Simulation summary

potassium silver selenide KAgSe (P4/nmm) / GGA-PBEsol / volume of the conventional unit cell (6 atoms): 150.5 Å³
rubidium hydride (P6_3/mmc) / r²SCAN / cell volume V: 106.3 Å³ / number of atoms in the cell: 4 / volume per atom: 26.57 Å³
lanthanum disilicide (I4/mmm) / r²SCAN / conventional cell volume (6 atoms): 157.0 Å³
TlTeF5 (Pnma) / r²SCAN / cell volume V: 492.0 Å³ / number of atoms in the cell: 28